Simulation summary

| crystal | symmetry | case | theory | remark | result |
|---|---|---|---|---|---|
| BaNd2CuO5 | P4/mbm | at 600 K | DFT (r2SCAN) | - | frequency below which heat is carried (50%) 62 cm-1; frequency below which heat is carried (90%) 320 cm-1 |
| a-Te-Ge-As (20 at.% Ge and 19 at.% As, balance Te) | - | - | r²SCAN+rVV10 | a learned potential made the glass | harmonic heat capacity (100 K) 0.183 J/(g K); harmonic heat capacity (150 K) 0.207 J/(g K); harmonic heat capacity (200 K) 0.218 J/(g K); harmonic heat capacity (250 K) 0.223 J/(g K); harmonic heat capacity (300 K) 0.226 J/(g K); harmonic heat capacity (400 K) 0.230 J/(g K) |